Zn$_{2}$Ge$_{3}$O$_{8}$ (No. 12) by DFT-r2SCAN => E$_{form}$ -1.75 eV atom⁻¹
Ba$_{4}$Te$_{3}$S (No. 47) by r2SCAN+rVV10 => bulk-to-shear modulus ratio 1.73, longitudinal speed of sound 3.54 km/s, speed of sound (transverse waves) 2.02 km/s, mean sound speed 2.24 km/s, T$_{Debye}$ 194 K, minimum phonon thermal conductivity 0.36 W/mK
LiZnGeO$_{5}$B (No. 55) by DFT-r2SCAN => magnetic moment per atom 0.00 μB/atom
AgYbSe$_{2}$ (No. 19) by r2SCAN+rVV10 => volume 23.9 Å^3/atom
Ga$_{2}$Rh$_{4}$VMg (No. 123) by DFT-r2SCAN => magnetic moment per atom 0.00 μB/atom
Ga3AlN4 (Pm), N vacancy, site 1a at 0.88 0 0.67 by r2SCAN with HSE06 band edges (remark: further charges may be stable) => trap level E$_{t}$ − E$_{v}$ (+3/+1) 0.36 eV, trap depth E$_{c}$ − E$_{t}$ (+3/+1) 3.36 eV, trap level E$_{t}$ − E$_{v}$ (+1/0) 3.20 eV, donor ionization energy (+1/0) 0.51 eV, acceptor ionization energy (0/−1) 3.45 eV, trap depth E$_{c}$ − E$_{t}$ (0/−1) 0.27 eV
LiSr$_{3}$Be$_{3}$B$_{3}$O$_{9}$F$_{4}$ (No. 160), 300 K by DFT-r2SCAN => 3rd-order/2nd-order force ratio in percent for thermal displacements with classical statistics 14, four-phonon scattering as a percentage of all scattering of heat-carrying phonons 20, percentage of lattice thermal conductivity from wave-like tunnelling 22
ZrO2 (Pca21) by DFT-r2SCAN => bulk-to-shear modulus ratio 1.92, longitudinal speed of sound 7.62 km/s, speed of sound (transverse waves) 4.22 km/s, mean sound speed 4.70 km/s, T$_{Debye}$ 622 K, minimum phonon thermal conductivity 1.8 W/mK; vs measured: ZrO2 (phase not stated): longitudinal speed of sound = 7020 m/s (ceramic, sample density 5.70 g/cm3), transverse speed of sound = 3660 m/s (ceramic, sample density 5.70 g/cm3)
SnBa$_{4}$As$_{4}$ (No. 137) by r2SCAN+rVV10 => volume 35.0 Å^3/atom
Au$_{3}$Ca$_{2}$Ge$_{2}$ (No. 12) by DFT-r2SCAN => mean atoms-in-molecules (AIM) charge on Ca 1.41 e, mean atoms-in-molecules (AIM) charge on Au -0.74 e, mean atoms-in-molecules (AIM) charge on Ge -0.30 e
YSc2N (R-3m) by DFT-r2SCAN => d(log moment)/d(log volume) 0.17, B 76.4 GPa
CaAu4In (Cmcm) by DFT-r2SCAN => width of the hyperbolic frequency range 0.00 eV, average interband dielectric loss factor ε″ over the 800–2500 nm band 43